Simulation summary

Within r²SCAN, TaRh2 in Pnma (temp. 600 K) is found to have a frequency below which heat is carried in 100 nm grains (50%) of 77 cm-1 and a frequency below which heat is carried in 100 nm grains (90%) of 166 cm-1. MgV4O8 in Cm was studied in r2SCAN+U, where its elastic constant (C11) equals 181 GPa, its elastic constant (C12) equals 97.4 GPa, its elastic constant (C13) equals 101 GPa, its elastic constant (C22) equals 302 GPa, its elastic constant (C23) equals 102 GPa and its elastic constant (C33) equals 182 GPa. Within r2SCAN with spin–orbit coupling, conduction electrons in BiTeS in C2/m (remark: The undoped crystal's own electrons and holes change the coefficient by 10 μV/K or more up to 10²⁰ per cm³ at 300 K, up to 10²⁰ at 600 K and up to 10²⁰ at 900 K, and the second set's often at heavier doping and lower temperature too. Those values hang on the overlap, and on giving electrons and holes the same relaxation time. r2SCAN can close a real gap. HSE06 gives these bands no gap) is found to have a Seebeck coefficient at 600 K (doping 1e+18 per cm³) of -111 μV/K, a Seebeck coefficient at 600 K (doping 1e+19 per cm³) of -112 μV/K, a Seebeck coefficient at 600 K (doping 1e+20 per cm³) of -115 μV/K and a Seebeck coefficient at 600 K (doping 1e+21 per cm³) of -26 μV/K. magnesium oxide in P4_2/mnm (under uniaxial strain of -1.5% in the [110] direction, other dimensions fixed) was studied in GLLB-SC, where its theoretical smallest direct gap equals 7.172 eV. In experiments on unstrained MgO (magnesia, Fm-3m), the band gap is 7.8 eV. half-Heusler TaRuSb was studied in r2SCAN, at 300 K with vibrations, where its volume at 300 K with vibrations by r2SCAN equals 19.53 Å³ per atom. P6_3/mmc WSe2(0001)/P4bm Ba2TiSi2O8(100) was studied in r2SCAN+rVV10 with HSE06 band edges, where its valence offset (film less substrate) equals 2.73 eV and its conduction offset (film less substrate) equals -1.71 eV. Within r²SCAN, the (12-32) surface of BaSr3Te2Se2 in R-3m is found to have a surface energy of 0.52 J/m2. Pd6Au5Bi in Immm was studied in r²SCAN (remark: metallic, and in good metals electrons carry most of the heat), where its bulk over shear modulus equals 4.14, its longitudinal sound speed equals 3.67 km/s, its transverse sound speed equals 1.57 km/s, its mean sound speed equals 1.77 km/s, its Debye temperature equals 206 K and its minimum lattice thermal conductivity equals 0.58 W/(m K). Within r²SCAN, Rh5Ga2Al in Pbam is found to have a field gradient Vzz (Ga) of 3.40 ×10²¹ V/m², a field gradient's asymmetry (Ga) of 0.33, a quadrupole coupling size (Ga) of 14.1 MHz, a highest NQR line (Ga) of 7.16 MHz, a field gradient Vzz (Al) of 1.06 ×10²¹ V/m² and a field gradient's asymmetry (Al) of 0.87. Within HSE06 with spin–orbit coupling, the junction between Ge0.875Sn0.125 and Ge (substrate: Ge(001)) is found to have a theoretical second layer's gap of 0.716 eV. RbK2InCl4 in P2/m was studied in GGA-PBEsol, where its lowest optical phonon at the zone centre (negative if imaginary) equals 34.75 cm⁻¹, its mean electronic relative permittivity equals 2.925 and its long-wavelength refractive index (mean over directions) equals 1.710. La2FeSnO6 in R-3 was studied in r2SCAN+U, where its Neel temperature equals 5.5 K, its mean field temperature equals 14 K, its Curie Weiss temperature equals -37 K, its magnon bandwidth equals 3.4 meV, its fastest magnon speed equals 2.1 km/s and its slowest magnon speed equals 0.35 km/s.